First-principles data

KLiCu2Se2 (No. 164) by r2SCAN → in-plane (ab) electron effective mass 0.12 m0, c-axis electron effective mass 0.36 m0
Ca3Pd4Sn2P2 (No. 164) by r2SCAN → volume per atom 20.4 Å³ per atom
Sc2AsTe (No. 194) by r2SCAN → phonon cutoff frequency 263 cm-1, first moment of the normalized phonon density of states 170 cm-1, θD (from mean phonon frequency) 326 K, maximum phonon gap width Δω_max 13 cm-1, vibrational energy at 0 K 31.6 meV per atom, constant-volume specific heat (Cv, 298 K) 0.321 J/(g K)
RbCdIrBr4Cl2 (No. 5) by PBEsol → calculated Eg 1.89 eV
Mg3IrPd2 (Cmmm) by r2SCAN → unscreened intraband plasma energy 5.48 eV, minimum unscreened ħω_p over polarizations 5.24 eV, lowest plasmon excitation energy 15.23 eV, plasmonic figure of merit −ε′/ε″ at 633 nm 0.53, opaque-surface solar absorptance α_sol 34 %, visible light transmittance of a 10 nm film 28 %
K3Ta2AsSe11 (No. 9) by r2SCAN → E_coh 3.74 eV per atom
HgP2 (No. 33) by r2SCAN (remark: without LO-TO splitting) → highest-frequency Γ mode without LO–TO splitting 462 cm-1
MnHfO4 (No. 13), absolute temperature 300 K by r²SCAN+U → cubic force at classical thermal amplitudes (% of harmonic) 12, four-phonon percentage of the total scattering rate of heat-carrying phonons 18, coherences' conductivity κC as a percentage of total lattice thermal conductivity 8
TaV3O6 (No. 146) by r²SCAN+U+rVV10 → ρ 6.65 g cm⁻³, formation energy ΔEcp relative to the most competing phases -16 meV per atom
Ba3NiO4 (R-3c), Rb substituting for Ba, 1 in 12 by r2SCAN → lattice parameter along the a axis 7.850 Å, lattice parameter c 16.70 Å, mean dopant-site bond length (CN = 7) 2.951 Å, change in average atomic volume 0.720 %
AcNiPuO6 (P312) by r²SCAN+U shifted to the HSE06 gap → long-wavelength refractive index 2.24, ε_inf 5.00, index of refraction at 589 nm 2.40, birefringence Δn at long wavelengths 0.082, birefringence value (Δn) at λ = 589 nm 0.121, photon energy hν at the 1 per micron onset of direct absorption 2.78 eV
BaBPO5 (P3221) by r2SCAN → F_vib(50 K) 98 meV per atom, F_vib(100 K) 96 meV per atom, F_vib(200 K) 88 meV per atom, F_vib(298 K) 74 meV per atom, F_vib(600 K) 1 meV per atom, F_vib(1000 K) -145 meV per atom